DFT results

* Ag₃UI₂Br₆ (space group C2/m): r²SCAN+U Ag 4d orbital occupancy per atom 9.9, silver 4d band centre (filled states only, valence band top at zero) -2.61 eV, U 6d orbital occupancy per atom 2.5, U 5f orbital occupancy per atom 2.7, uranium 5f band centre (filled states only, valence band top at zero) -1.91 eV, I 5p orbital occupancy per atom 5.4
* NiPd₂Fe (space group P4/mmm): MACE-MPA-0 (machine-learned potential) isotropic shear modulus μ (Hill approximation) 78.70 GPa, VRH-averaged elastic modulus E 204.8 GPa, C11 252.3 GPa, C12 137.8 GPa, C13 141.0 GPa, C33 208.9 GPa
* Cs2S2 (space group P41212): r²SCAN+rVV10 conduction-band density-of-states effective mass 5.1 m₀, 300 K effective density of conduction-band states N_C 2.9e+20 cm^-3, energy separation to the next conduction band 0.00 eV, effective mass of a hole (m*_h) 3.4 m₀, valence band DOS mass 2.9 m₀, effective density of states in the valence band at room temperature 1.2e+20 cm^-3
* Hf₃O₃N₂ (space group Cmcm): r2SCAN meta-GGA K/μ 2.34, longitudinal sound velocity 5.79 km/s, shear sound velocity 3.02 km/s, average elastic wave velocity v_m 3.38 km/s, Debye temperature θ_D 418 K, minimum lattice contribution to the thermal conductivity 1.1 W/mK
* ScHf2Co3 (space group P4/mmm): r2SCAN meta-GGA C_abs/V of a small sphere in water (400–700 nm) 10 μm²/μm³, C_abs/V of a small sphere in water (700–1350 nm) 8.0 μm²/μm³
* ScTiSnC (space group P6₃mc): r2SCAN meta-GGA volume 16 Å³/atom
* MgHf2In3 (space group Cmmm), (110) surface, ending in half a plane of In over In and Hf: r2SCAN meta-GGA vacuum work function 4.3 eV
* BaZn(BO₃)F (space group P6̄): r2SCAN meta-GGA band gap pressure coefficient 38.1 meV/GPa, calculated slope of E_g versus the natural logarithm of volume -3.48 eV, calculated direct band gap deformation potential ∂E_g,dir/∂ln V -3.09 eV, bulk modulus 91.3 GPa